Calculations on rhombohedral NiPt3 [R-3m, rhombohedral] with r²SCAN yield an average interband contribution to Im(ε) in the 800–2500 nm range of 59.
Calculations on tetragonal Mn2Co2IrPdAl2 [P-4m2, tetragonal] with r²SCAN yield an elastic constant C11 of 333 GPa, an elastic constant C12 of 66.6 GPa, an elastic constant C13 of 141 GPa, an elastic constant C33 of 260 GPa, an elastic constant C44 of 130 GPa and an elastic constant C66 of 53.6 GPa.
With r2SCAN + SOC, we obtain for electrons in Cd3ZnSe4 [P-43m] a Seebeck coefficient at room temperature and a carrier concentration of 1e+18 cm⁻³ of -211 μV K⁻¹ and a Seebeck coefficient at room temperature and a carrier concentration of 1e+19 cm⁻³ of -71 μV K⁻¹.
Calculations on triclinic C13H15AlN2 [P-1, triclinic] with r2SCAN+rVV10 yield an average volume of nitrogen atoms by Bader partitioning of 13.5 Å^3, an average volume of hydrogen atoms by Bader partitioning of 6.7 Å^3, an average volume of aluminum atoms by Bader partitioning of 4.6 Å^3 and an average volume of carbon atoms by Bader partitioning of 11.4 Å^3.
Calculations on Ru-99 Moessbauer spectrometry of monoclinic AgRuF5 [C2/c, monoclinic] with r²SCAN yield a Ru isomer shift δ (vs. Ru metal) of -0.40 mm/s, a nuclear quadrupole coupling constant of ruthenium of 1.14 mm/s, a principal EFG component Vzz at the Ru site of 14.7 ×10²¹ V/m² and a (Vxx − Vyy)/Vzz at the Ru site of 0.99.
With r²SCAN, we obtain for rhombohedral LaCoH6 [R-3m, rhombohedral] a c44 of 40.87 GPa, a highest Gamma-point phonon wavenumber of the calculated cell of 1974 cm^-1, a Poisson's ratio νH in the Hill approximation of 0.233, a longitudinal sound speed in the polycrystalline material of 5.292 km/s, a polycrystalline shear wave velocity of 3.122 km/s and a Debye temperature from elastic constants of 506.0 K.
Calculations on orthorhombic BaCu5Au7 [Imm2, orthorhombic] with r²SCAN yield a real part of the dielectric function at 633 nm of -9.1 and an imaginary part of the relative permittivity at 633 nm of 13.
With r²SCAN, we obtain for monoclinic Ag3Rh3Ir6Al4 [Cm, monoclinic] (at 2 GPa) a unit cell dimension a of 10.74 Å, a unit-cell edge length b of 7.994 Å, a cell length c of 7.223 Å, a theoretical density of 13.63 g/cm³, an average nearest-neighbor distance ⟨dNN⟩ of 2.559 Å and a smallest first-neighbour distance of aluminum of 2.484 Å.
With r2SCAN+U+rVV10, we obtain for monoclinic CsTiBr4 [C2/c, monoclinic] a ΔHf of -1.62 eV per atom.
With r2SCAN+rVV10, we obtain for tetragonal CaY14HfON15 [P4/mmm, tetragonal] a net magnetic moment μ of 0.00 μ_B/atom.
With r²SCAN, we obtain for monoclinic Cd2Sn2SiO8 [C2/m, monoclinic] a unit cell dimension a of 12.68 Å, a unit-cell edge length b of 3.111 Å, a cell length c of 10.10 Å, a theoretical density of 6.126 g/cm³, an average nearest-neighbor distance ⟨dNN⟩ of 1.951 Å and a β angle of the conventional unit cell of 122.7 deg.
Calculations on the (001) surface of orthorhombic Ni4Zn3Sn [Pmmn, orthorhombic] (slab: large) with r²SCAN yield a r²SCAN adsorption energy of H of -0.59 eV, a r²SCAN adsorption energy of O of 0.51 eV and a difference in adsorption energies (H minus O) at the r²SCAN level of -1.09 eV.